Formula; Space group; Functional; Remark; Result
Zn₂AuNiSr; Cmcm; HSE06; -; cell volume V (20 atoms) 397.7 Å³
Sc₃As₂; Pnma; r2SCAN; -; cell volume V (Z = 4) 411.4 Å³
InHg₂CsSe₄; I222; AM05; -; "unit cell volume 566.7 Å³; number of atoms in the cell 16"
TiHfN; P4/nmm; PBEsol; -; "unit cell volume 80.47 Å³; number of formula units Z 2"
AlCd₂NO₂; Cmc2₁; PBEsol; -; "conventional cell volume (24 atoms) 329.8 Å³; volume per atom 13.74 Å³"
chalcopyrite CdGeP₂; I4̄2d; r2SCAN; -; "volume of the conventional unit cell 359.4 Å³; number of formula units Z 4; volume per atom 22.46 Å³"
ZnHg₂Tl₂Se₄; C2/c; r²SCAN+rVV10; -; "unit cell volume 958.0 Å³; number of formula units Z 4"
MgGeN2; I-42d; PBEsol; -; "volume of the conventional unit cell (16 atoms) 188.1 Å³; volume per atom 11.76 Å³"
Gd₂H₂I₃Br; P3m1; r²SCAN+rVV10; -; unit-cell volume (8 atoms) 207.3 Å³
Zn₂KBO₃Cl₂; R32; SevenNet-l3i5+D3(BJ) (machine-learned potential); -; conventional cell volume (hexagonal axes, 27 atoms) 556.7 Å³
PdCuSc₂; Fm3̄m; PBEsol; -; "volume of the conventional unit cell 272.7 Å³; number of formula units Z 4; volume per atom 17.04 Å³"
orthorhombic Ba₂SiO₄; -; rigid-ion Morse (force field); -; "unit cell volume (Z = 4) 462.2 Å³; volume per atom 16.51 Å³"
Ta2Ru3Cd4; I4/mmm; r2SCAN; -; "volume of the conventional unit cell 322.7 Å³; number of atoms in the cell 18; volume per atom 17.93 Å³"
Rh₅RuY₆; Cmmm; r2SCAN; -; volume of the unit cell (24 atoms) 476.3 Å³
PdBaGe₃; I4mm; r2SCAN; -; unit-cell volume (Z = 2) 218.4 Å³
IrNiMg₄; P4/mmm; r2SCAN; -; "cell volume V 99.90 Å³; number of formula units Z 1"
Tm₂TeS₂; P3̄m1; r2SCAN; -; unit-cell volume (Z = 1) 127.5 Å³
CdSnSe₂; R3m; r2SCAN; -; "unit cell volume (hexagonal axes) 354.2 Å³; number of atoms in the cell 12"
SnBr2; C2/m; r²SCAN+rVV10; -; unit cell volume (Z = 6) 561.6 Å³
PbZnSr₂S₄; P2/m; LDA; -; "cell volume V 186.2 Å³; number of formula units Z 1"
Ca₂GeO₄; Ama2; r2SCAN; -; volume of the conventional unit cell (28 atoms) 375.8 Å³
Mg2SnSiN4; I-4; PBE; -; "unit-cell volume 199.8 Å³; number of formula units Z 2; volume per atom 12.49 Å³"
Ti₃HfN₄; C2/m; SevenNet-0 (machine-learned potential); -; "cell volume V 326.3 Å³; number of atoms in the cell 32; volume per atom 10.20 Å³"
C₂₆H₁₆CuN₄O₄; P1̄; r²SCAN+rVV10; -; volume of the conventional unit cell (51 atoms) 525.8 Å³
Ba₃NaN; Pm3̄m; r2SCAN; -; unit cell volume (Z = 1) 191.4 Å³
SrNi5; P6/mmm; r2SCAN; -; "unit cell volume 84.78 Å³; number of atoms in the cell 6; volume per atom 14.13 Å³"
NH₃F₈; R3m; optB86b-vdW; -; "conventional cell volume (hexagonal axes, Z = 3) 442.4 Å³; volume per atom 12.29 Å³"
Rh₂Ir₂RuCuW₂; C222; MACE-MPA-0 (machine-learned potential); -; "unit cell volume (Z = 2) 229.9 Å³; volume per atom 14.37 Å³"
Ir₄Fe₃Si; I4/mmm; r2SCAN; "not the ground state; doubtful: it relaxed to a cell whose proportions differ from the given one's by over 8%"; unit cell volume (16 atoms) 214.6 Å³
Ge2H6BrCl; Pmc21; r²SCAN+D4; -; "cell volume 338.6 Å³; number of formula units Z 2"
Co₂Sr₄BaN₄; P4/ncc; r2SCAN; -; unit cell volume (44 atoms) 960.5 Å³
Mg2SeS3; Pm; PET-MAD-S 1.6 (machine-learned potential); -; "cell volume 129.0 Å³; number of formula units Z 1; volume per atom 21.50 Å³"